Computed values

tetragonal platinum(II) oxide; r2SCAN with spin–orbit coupling (remark: The undoped crystal's own electrons and holes change the coefficient by 10 μV/K or more up to 10²⁰ per cm³ at 300 K, up to 10²¹ at 600 K and up to 10²¹ at 900 K, and the second set's often at heavier doping and lower temperature too. Those values hang on the overlap, and on giving electrons and holes the same relaxation time. r2SCAN can close a real gap); undoped Seebeck coefficient (a, 300 K) 46 μV/K; undoped Seebeck coefficient (a, 600 K) 96 μV/K; undoped Seebeck coefficient (a, 900 K) 109 μV/K; undoped Seebeck coefficient (c, 300 K) -69 μV/K; undoped Seebeck coefficient (c, 600 K) -123 μV/K; undoped Seebeck coefficient (c, 900 K) -162 μV/K
TeSe2 in R-3m; HSE06 with spin–orbit coupling; undoped Seebeck coefficient (300 K) -242 μV/K; undoped Seebeck coefficient (600 K) -108 μV/K; undoped Seebeck coefficient (900 K) -61 μV/K
HfTiS₄ in P2/m; r2SCAN with spin–orbit coupling (remark: The undoped crystal's own electrons and holes change the coefficient by 10 μV/K or more up to 10¹⁹ per cm³ at 600 K and up to 10¹⁹ at 900 K, and the second set's often at heavier doping and lower temperature too. Those values hang on the gap, and on giving electrons and holes the same relaxation time. r2SCAN usually makes a gap too narrow. HSE06 gives these bands a gap of 1.08 eV); undoped Seebeck coefficient (best conducting, 300 K) 858 μV/K; undoped Seebeck coefficient (best conducting, 600 K) 507 μV/K; undoped Seebeck coefficient (best conducting, 900 K) -146 μV/K; undoped Seebeck coefficient (second, 300 K) -653 μV/K; undoped Seebeck coefficient (second, 600 K) -279 μV/K; undoped Seebeck coefficient (second, 900 K) 381 μV/K
SnSe₃ in P2₁/m; r2SCAN with spin–orbit coupling (remark: The undoped crystal's own electrons and holes change the coefficient by 10 μV/K or more up to 10²⁰ per cm³ at 300 K, up to 10²⁰ at 600 K and up to 10²¹ at 900 K, and the second set's often at heavier doping and lower temperature too. Those values hang on the overlap, and on giving electrons and holes the same relaxation time. r2SCAN can close a real gap. HSE06 gives these bands no gap); undoped Seebeck coefficient (best conducting, 300 K) -5 μV/K; undoped Seebeck coefficient (best conducting, 900 K) -10 μV/K; undoped Seebeck coefficient (second, 300 K) 35 μV/K; undoped Seebeck coefficient (second, 600 K) 56 μV/K; undoped Seebeck coefficient (second, 900 K) 64 μV/K